r2SCAN+rVV10 run on Ra2SbI in R-3m, No. 166 finished: Vzz at the Ra nucleus = 10.4 ×10²¹ V/m², Ra quadrupolar asymmetry parameter ηQ = 0.00, Vzz at the Sb nucleus = 4.28 ×10²¹ V/m², Sb quadrupolar asymmetry parameter ηQ = 0.00, absolute value of eQV_zz/h at the antimony nucleus = 56.2 MHz, highest-frequency Sb NQR line = 16.9 MHz